Computed values

r2SCAN meta-GGA predicts that LaRhIn5 in P4/mmm has a total spin moment of 0.00 μB per formula unit.
r2SCAN+rVV10 predicts that Cs5Cd2Tl10 in Amm2 has a net magnetic moment of 0.00 μB/formula unit.
vdW-DF2 predicts that lutetium manganese silicide (LuMn2Si2) in I4/mmm, #139 (remark: other calculations of this phase find no net moment) has a magnetic moment per formula unit of 3.67 μB.
r2SCAN meta-GGA gives LaIrC in P42/mmc a net magnetic moment per formula unit of 0.00 μB.
r2SCAN+D4 predicts that I4O10 in P-1 has a net magnetic moment of 0.00 μB/formula unit.
PBEsol+SOC predicts that MnAgCuCa2O2S2 in I-4m2, #119 (remark: another spin order may be lower) has a total magnetic moment of 3.84 μB/formula unit.
r2SCAN+D3(BJ) predicts that VSn2S5Se in Cm (remark: another spin order may be lower) has a total spin moment of 1.00 μB/formula unit.
TPSS gives SrIrRhO6 in P312 (remark: other calculations of this phase find no net moment) a total spin moment per formula unit of 2.00 μB.
r2SCAN meta-GGA gives MnCuP in Pnma a total spin moment per formula unit of 0.00 μB.
r2SCAN meta-GGA predicts that Ac2GaRhO6 in R-3 has a magnetic moment of 0.00 μB/formula unit.
RPBE gives hexagonal Pd2Ge in P-62m, #189 a net magnetic moment per formula unit of 0.00 μB.
r2SCAN meta-GGA predicts that pyrite-type NiP2 has a magnetic moment of 0.00 μB per formula unit.